{"compound": "NaCuSe2", "space_group": "Pnnm", "method": "r2SCANh", "volume of the conventional unit cell (Z = 2) [Å³]": 180.7, "volume per atom [Å³]": 22.59}
{"compound": "cesium", "space_group": "Fm-3m, #225", "method": "DFT-PBE", "volume of the conventional unit cell (4 atoms) [Å³]": 467.0}
{"compound": "orthorhombic gadolinium aluminate", "method": "DFT (LDA)", "volume of the conventional unit cell [Å³]": 200.0, "number of formula units Z": 4}
{"compound": "WP2", "space_group": "C2/m", "method": "PET-MAD-S 1.6 (machine-learned potential)", "volume of the conventional unit cell (12 atoms) [Å³]": 176.3}
{"compound": "Cr2 Li4 Na2 O7", "space_group": "C2, #5", "method": "PBE+U", "volume of the conventional unit cell (30 atoms) [Å³]": 296.4}
{"compound": "Ag2 F6 Mn1", "space_group": "P-3, #147", "method": "r2SCAN+U", "volume of the conventional unit cell (9 atoms) [Å³]": 117.5}
{"compound": "Cu3 Sn1", "space_group": "P63/mmc, #194", "method": "MACE-MPA-0 (machine-learned potential)", "volume of the conventional unit cell (8 atoms) [Å³]": 116.0}
{"compound": "Ru2 Sr1 Te5", "space_group": "I4/mcm, #140", "method": "DFT-r2SCAN", "volume of the conventional unit cell [Å³]": 1132, "number of formula units Z": 4}